First-principles data

Al7PAs6 [R3m] by DFT-PBEsol -> hole eff. mass (directional harmonic avg.) 0.259 mₑ
rhombohedral Co2 Li1 Na1 O4 [R-3m], (1,1) superlattice by DFT-PBEsol -> hole eff. mass (directional harmonic avg.) 3.881 mₑ, G_VRH 90.16 GPa, Hill Young's modulus EH 226.5 GPa, second-order elastic constant C11 346.2 GPa, second-order elastic constant C12 106.5 GPa, second-order elastic constant C13 75.07 GPa
monoclinic Br2 C4 F6 Te1 [C2/c], at a pressure of 1.5 GPa by r2SCAN+D3(BJ) -> hole eff. mass (directional harmonic avg.) 1.832 mₑ
trigonal Mg1 Pb1 S2 [P3m1] by DFT (r2SCAN) -> hole eff. mass (directional harmonic avg.) 0.661 mₑ